According to r²SCAN with HSE06 band edges, a vacant Ca site in ordered CaMgGe0.5Si0.5 (P4mm) (lattice site 1a (0 0 0), growth environment most favourable for its incorporation) has a defect formation energy ΔHD,q (q = 0, EF = EV) of 1.48 eV, a defect formation energy ΔHD,q (q = -1, EF = EV) of 1.49 eV and a defect formation energy ΔHD,q (q = -2, EF = EV) of 1.54 eV.

At the r²SCAN with HSE06 band edges level, a F-for-O substitution in Cd2Na14O9 (P-3) (lattice site 1a (0 0 0), growth environment most favourable for its incorporation) (remark: further charges may be stable) shows a defect formation energy ΔHD,q (q = +1, EF = EV) of -1.59 eV and a defect formation energy ΔHD,q (q = 0, EF = EV) of 1.21 eV.

According to r²SCAN with HSE06 band edges, a S-for-O substitution in m-ZrO2 (site 4e, (x, y, z) = (0.43, 0.17, 0.66), μ limit with the lowest defect E_form) (remark: further charges may be stable) has a defect formation energy ΔHD,q (q = +4, EF = EV) of -4.95 eV, a defect formation energy ΔHD,q (q = +3, EF = EV) of -3.13 eV, a defect formation energy ΔHD,q (q = +2, EF = EV) of -1.98 eV, a defect formation energy ΔHD,q (q = +1, EF = EV) of 0.46 eV, a defect formation energy ΔHD,q (q = 0, EF = EV) of 2.10 eV and a defect formation energy ΔHD,q (q = -1, EF = EV) of 7.43 eV.

According to r²SCAN with HSE06 band edges, a Mg-for-Ga substitution in tetragonal double perovskite GaSr2SbO6 (in the growth regime where the defect forms most readily) (remark: further charges may be stable) has a defect formation energy ΔHD,q (q = +1, EF = EV) of 1.15 eV and a defect formation energy ΔHD,q (q = -1, EF = EV) of 1.62 eV.

At the r²SCAN with HSE06 band edges level, a Eu-for-Zn substitution in Zn2As2O7 (C2/c) (Wyckoff position 8f (0.16, 0.32, 0.17), at the chemical potential limit most favorable to the defect) shows a defect formation energy ΔHD,q (q = +1, EF = EV) of -1.44 eV, a defect formation energy ΔHD,q (q = 0, EF = EV) of 1.70 eV and a defect formation energy ΔHD,q (q = -1, EF = EV) of 6.29 eV.

According to r²SCAN with HSE06 band edges, a N-for-S substitution in ordered ZnSe0.5S0.5 (P3m1) (in the growth regime where the defect forms most readily) has a defect formation energy ΔHD,q (q = +1, EF = EV) of 3.17 eV, a defect formation energy ΔHD,q (q = 0, EF = EV) of 2.74 eV and a defect formation energy ΔHD,q (q = -1, EF = EV) of 2.87 eV.

According to r²SCAN with HSE06 band edges, a Ni-for-Ta substitution in Ta4Na2O11 (R-3c) (site 18e, (x, y, z) = (0.36, 0, 0.25), μ limit with the lowest defect E_form) (remark: further charges may be stable) has a defect formation energy ΔHD,q (q = +1, EF = EV) of 2.13 eV, a defect formation energy ΔHD,q (q = -1, EF = EV) of 4.63 eV, a defect formation energy ΔHD,q (q = -2, EF = EV) of 6.76 eV and a defect formation energy ΔHD,q (q = -3, EF = EV) of 9.24 eV.

At the r²SCAN+rVV10 with HSE06 band edges level, a Eu-for-Cd substitution in ordered CdTe0.25Se0.5S0.25 (I-42m) (in the growth regime where the defect forms most readily) shows a defect formation energy ΔHD,q (q = +1, EF = EV) of 1.01 eV and a defect formation energy ΔHD,q (q = 0, EF = EV) of 1.28 eV.

According to r²SCAN+rVV10 with HSE06 band edges, a Pb-on-Se antisite in rock-salt PbSe (in the growth regime where the defect forms most readily) (remark: further charges may be stable) has a defect formation energy ΔHD,q (q = +4, EF = EV) of 0.75 eV, a defect formation energy ΔHD,q (q = +3, EF = EV) of 1.38 eV, a defect formation energy ΔHD,q (q = +2, EF = EV) of 1.73 eV, a defect formation energy ΔHD,q (q = +1, EF = EV) of 1.62 eV, a defect formation energy ΔHD,q (q = 0, EF = EV) of 1.86 eV and a defect formation energy ΔHD,q (q = -1, EF = EV) of 2.27 eV.

According to r²SCAN+rVV10 with HSE06 band edges, a Ho-for-Sr substitution in ordered SrSe0.75S0.25 (P4/mmm) (lattice site 1a (0 0 0), growth environment most favourable for its incorporation) (remark: further charges may be stable) has a defect formation energy ΔHD,q (q = +1, EF = EV) of -2.16 eV.

At the r²SCAN with HSE06 band edges level, a vacant As site in ordered GaAs0.25P0.75 (P-43m) (in the growth regime where the defect forms most readily) (remark: further charges may be stable) shows a defect formation energy ΔHD,q (q = -3, EF = EV) of 7.58 eV.

At the r²SCAN with HSE06 band edges level, a N-for-O substitution in NbGaO4 (C2/m) (4i site at (0.36, 0, 0.3), under the growth conditions most favorable for the defect) shows a defect formation energy ΔHD,q (q = +1, EF = EV) of 1.45 eV, a defect formation energy ΔHD,q (q = 0, EF = EV) of 2.71 eV and a defect formation energy ΔHD,q (q = -1, EF = EV) of 4.92 eV.

According to r²SCAN with HSE06 band edges, a Sr-for-Pb substitution in cerussite (PbCO3) (in the growth regime where the defect forms most readily) has a defect formation energy ΔHD,q (q = 0, EF = EV) of 0.01 eV.

According to r²SCAN with HSE06 band edges, a Sr interstitial in ZrSrO3 (Pnma) (in the growth regime where the defect forms most readily) (remark: further charges may be stable) has a defect formation energy ΔHD,q (q = +2, EF = EV) of -3.72 eV.

At the r²SCAN with HSE06 band edges level, N on O's site in Ca(OH)Cl (P63mc) (in the growth that favours it most) shows a defect formation energy ΔHD,q (q = +3, EF = EV) of 0.17 eV, a defect formation energy ΔHD,q (q = +1, EF = EV) of 1.67 eV, a defect formation energy ΔHD,q (q = 0, EF = EV) of 3.64 eV and a defect formation energy ΔHD,q (q = -1, EF = EV) of 7.18 eV.

According to r²SCAN with HSE06 band edges, interstitial Li in NiAs-type BaO (P63/mmc) (in the growth that favours it most) has a defect formation energy ΔHD,q (q = +1, EF = EV) of -1.45 eV and a defect formation energy ΔHD,q (q = 0, EF = EV) of 2.34 eV.

At the r²SCAN+rVV10 with HSE06 band edges level, a Ni-for-Ge substitution in GeO (Pca2_1) (in the growth regime where the defect forms most readily) shows a defect formation energy ΔHD,q (q = 0, EF = EV) of 2.10 eV, a defect formation energy ΔHD,q (q = -1, EF = EV) of 3.31 eV and a defect formation energy ΔHD,q (q = -2, EF = EV) of 4.70 eV.

At the r²SCAN+rVV10 with HSE06 band edges level, a Mg-for-In substitution in Sn2InBi3Se8 (C2/m) (in the growth regime where the defect forms most readily) shows a defect formation energy ΔHD,q (q = 0, EF = EV) of 0.82 eV and a defect formation energy ΔHD,q (q = -1, EF = EV) of 0.82 eV.

According to r²SCAN with HSE06 band edges, a vacant O site in monoclinic Ga2CaO4 (site 4e, (x, y, z) = (0.03, 0.53, 0.82), μ limit with the lowest defect E_form) (remark: further charges may be stable) has a defect formation energy ΔHD,q (q = +2, EF = EV) of -4.67 eV, a defect formation energy ΔHD,q (q = +1, EF = EV) of -1.52 eV and a defect formation energy ΔHD,q (q = 0, EF = EV) of 0.75 eV.

According to r²SCAN+rVV10 with HSE06 band edges, an Al-for-Zn substitution in ordered ZnTe0.25Se0.75 (R3m) (lattice site 3a (0 0 0), growth environment most favourable for its incorporation) has a defect formation energy ΔHD,q (q = +1, EF = EV) of -0.61 eV and a defect formation energy ΔHD,q (q = 0, EF = EV) of 0.89 eV.

According to r²SCAN with HSE06 band edges, Ba vacancy in BaZrN2 (P4/nmm) (in the growth that favours it most) has a defect formation energy ΔHD,q (q = +2, EF = EV) of 3.12 eV and a defect formation energy ΔHD,q (q = -2, EF = EV) of 5.14 eV.

At the r²SCAN with HSE06 band edges level, a vacant Li site in Nb2Li8O9 (P-1) (2i site at (0.45, 0.12, 0.26), under the growth conditions most favorable for the defect) shows a defect formation energy ΔHD,q (q = +2, EF = EV) of 0.44 eV, a defect formation energy ΔHD,q (q = 0, EF = EV) of 1.87 eV and a defect formation energy ΔHD,q (q = -1, EF = EV) of 3.33 eV.

At the r²SCAN with HSE06 band edges level, a Te-on-Ca antisite in double perovskite Ca3TeO6 (lattice site 2a (0 0 0), growth environment most favourable for its incorporation) (remark: further charges may be stable) shows a defect formation energy ΔHD,q (q = -2, EF = EV) of 11.65 eV.

At the r²SCAN with HSE06 band edges level, a Si-for-As substitution in Ba3As2O8 (R-3m) (in the growth regime where the defect forms most readily) (remark: further charges may be stable) shows a defect formation energy ΔHD,q (q = 0, EF = EV) of 1.46 eV and a defect formation energy ΔHD,q (q = -1, EF = EV) of 3.03 eV.

At the r²SCAN with HSE06 band edges level, a Tm interstitial in AgTmSe2 (P2_12_12_1) (in the growth regime where the defect forms most readily) (remark: From another starting structure this defect rearranged the whole cell, so a lower form exists, its energies are upper limits, and its levels may be wrong) shows a defect formation energy ΔHD,q (q = +3, EF = EV) of 0.34 eV, a defect formation energy ΔHD,q (q = +2, EF = EV) of 1.85 eV, a defect formation energy ΔHD,q (q = +1, EF = EV) of 3.50 eV, a defect formation energy ΔHD,q (q = 0, EF = EV) of 5.39 eV, a defect formation energy ΔHD,q (q = -1, EF = EV) of 7.45 eV and a defect formation energy ΔHD,q (q = -2, EF = EV) of 10.18 eV.

At the r²SCAN with HSE06 band edges level, a vacant Ca site in two-layer pseudowollastonite (CaSiO3) (C2/c) (Wyckoff 4c, x = 0.25, y = 0.25, z = 0, in the chemical potential limit that most favors the defect) (remark: further charges may be stable) shows a defect formation energy ΔHD,q (q = +2, EF = EV) of 5.88 eV, a defect formation energy ΔHD,q (q = -1, EF = EV) of 5.86 eV and a defect formation energy ΔHD,q (q = -2, EF = EV) of 8.19 eV.

At the r²SCAN+rVV10 with HSE06 band edges level, a N-for-Se substitution in 3R-MoSe2 (lattice site 3a (0 0 0.25), growth environment most favourable for its incorporation) shows a defect formation energy ΔHD,q (q = 0, EF = EV) of 1.63 eV and a defect formation energy ΔHD,q (q = -1, EF = EV) of 1.78 eV.

According to r²SCAN with HSE06 band edges, Cd vacancy in CuCdGaS3 (Cm) (in the growth that favours it most) (remark: further charges may be stable) has a defect formation energy ΔHD,q (q = 0, EF = EV) of 0.84 eV, a defect formation energy ΔHD,q (q = -1, EF = EV) of 1.17 eV and a defect formation energy ΔHD,q (q = -2, EF = EV) of 2.02 eV.

According to r²SCAN with HSE06 band edges, interstitial V in alpha-Mg2V2O7 (P21/c) (in the growth that favours it most) has a defect formation energy ΔHD,q (q = -1, EF = EV) of 6.77 eV.

At the r²SCAN with HSE06 band edges level, a Zn-on-Ti antisite in LiNbO3-type TiZnO3 (in the growth regime where the defect forms most readily) shows a defect formation energy ΔHD,q (q = +1, EF = EV) of 2.95 eV, a defect formation energy ΔHD,q (q = -1, EF = EV) of 4.32 eV and a defect formation energy ΔHD,q (q = -2, EF = EV) of 5.14 eV.

At the r²SCAN with HSE06 band edges level, a vacant Ti site in TiBa2O4 (P2_1/c) (in the growth regime where the defect forms most readily) (remark: further charges may be stable) shows a defect formation energy ΔHD,q (q = +3, EF = EV) of -1.46 eV, a defect formation energy ΔHD,q (q = +2, EF = EV) of -0.66 eV, a defect formation energy ΔHD,q (q = +1, EF = EV) of 0.88 eV, a defect formation energy ΔHD,q (q = 0, EF = EV) of 2.87 eV, a defect formation energy ΔHD,q (q = -1, EF = EV) of 5.44 eV and a defect formation energy ΔHD,q (q = -2, EF = EV) of 7.70 eV.

According to r²SCAN with HSE06 band edges, a vacant Sr site in SrSi7P10 (P1) (in the growth regime where the defect forms most readily) (remark: further charges may be stable) has a defect formation energy ΔHD,q (q = +2, EF = EV) of 0.96 eV, a defect formation energy ΔHD,q (q = +1, EF = EV) of 1.95 eV, a defect formation energy ΔHD,q (q = -1, EF = EV) of 2.70 eV and a defect formation energy ΔHD,q (q = -2, EF = EV) of 3.45 eV.